Calculated properties

According to DFT-r2SCAN, B6ScY2 (Pbam, no. 55) has a Drude plasma frequency of 2.57 eV, a square root of the mean-square Fermi velocity of 2.89 ×10⁵ m/s, a ρλ of 23.9 ×10⁻¹⁶ Ω m², a minimum plasma frequency of 2.18 eV, a largest principal plasma frequency of 3.12 eV and a resistivity–mean free path product along the best axis of 19.6 ×10⁻¹⁶ Ω m². At the DFT-r2SCAN level, Bi2O11Sr6 (P1, no. 1) shows a stiffness coefficient c11 of 131 GPa, a stiffness coefficient c12 of 61.3 GPa, a stiffness coefficient c13 of 57.0 GPa, a stiffness coefficient c22 of 139 GPa, a stiffness coefficient c23 of 55.0 GPa and a stiffness coefficient c33 of 178 GPa. According to DFT-r2SCAN, HfPtZr (Pnma, no. 62) has a 5d-projected local density of states at the Fermi level per eV per hafnium atom of 0.43, a 4d-projected local density of states at the Fermi level per eV per zirconium atom of 1.09 and a 5d-projected local density of states at the Fermi level per eV per platinum atom of 0.19. At the DFT-PBEsol level, C2Pa2Si (I4/mmm, no. 139) shows a K_0 of 175 GPa. According to PET-OMat-S (machine-learned potential), W4SO7 (R3) has a Hill-averaged shear modulus G_H of 92.64 GPa, an E_VRH of 241.5 GPa, a C11 of 333.9 GPa, a C12 of 146.9 GPa, a C13 of 148.3 GPa and a C33 of 290.4 GPa. At the DFT-r2SCAN level, Ag4Al7Zn (P-3m1, no. 164) shows a mean net atomic charge of Ag from Bader analysis of -0.84 e, a mean net atomic charge of Zn from Bader analysis of -0.66 e and a mean net atomic charge of Al from Bader analysis of 0.57 e. At the r2SCAN+U+rVV10 level, brucite-type H2MnO2 (remark: has imaginary modes) shows a largest imaginary phonon frequency of -62 1/cm and a phonon cutoff frequency of 3784 1/cm. At the DFT-r2SCAN level, the (100) CuPt4 surface (I4/m, no. 87) (d_slab = 9.1 Å) shows a surface formation energy of 2.38 J/m². At the r2SCAN+U level, CrMgO12P3Ti (R3c, no. 161) shows a B/G ratio of 2.01, a longitudinal speed of sound of 8.63 km/s, a transverse acoustic velocity of 4.72 km/s, an average speed of sound of 5.26 km/s, a T_Debye of 686 K and a κ_L,min of 1.9 W m⁻¹ K⁻¹. At the DFT-r2SCAN level, RuSnZr (P4/nmm, no. 129) shows an ε″ (interband, 3 eV) of 17 and an ε″ (interband, 5 eV) of 12. According to r2SCAN+rVV10, tetragonal TiH2(112) grown on tetragonal TaMoN(001) has an ideal work of separation of 2.50 J/m², a minimum interfacial distance of 2.02 Å and a junction contact potential of 0.63 eV. At the r2SCAN+U+rVV10 level, VOCl (Pmmn) (at 300 K) shows an a-axis lattice thermal conductivity of 23 W m⁻¹ K⁻¹, a κ_L along b of 20 W m⁻¹ K⁻¹ and a lattice thermal conductivity κ_l in the c direction of 1.5 W m⁻¹ K⁻¹. At the r2SCAN+rVV10 with HSE06 band edges level, an Al-for-Mg substitution in ordered Mg0.5Cd0.5Te (R3m, no. 160) (in the growth environment that most promotes this defect) shows a formation energy at the VBM for charge state +1 of -1.06 eV, a formation energy at the VBM for charge state 0 of 1.13 eV and a formation energy at the VBM for charge state -1 of 3.60 eV. At the r2SCAN shifted to the HSE06 gap level, CeZnAsN (R-3m) shows a long-wavelength limit of the optical refractive index n_∞ of 3.83, a high-frequency dielectric constant of 14.7, a refractive index at 589 nm of 4.25, a long-wavelength refractive-index anisotropy of 0.334, a 589 nm birefringence of 0.642 and a direct absorption edge (α = 1 μm⁻¹) of 1.14 eV. According to DFT-r2SCAN, InPdU (P-62m, no. 189) has a mean atoms-in-molecules (AIM) basin volume for U of 22.9 Å3, a mean atoms-in-molecules (AIM) basin volume for Pd of 22.8 Å3 and a mean atoms-in-molecules (AIM) basin volume for In of 21.8 Å3. According to WC, BeMnS2 (I-42d) (at 4.5 GPa) has an atomic volume of 15.8 Å^3/atom.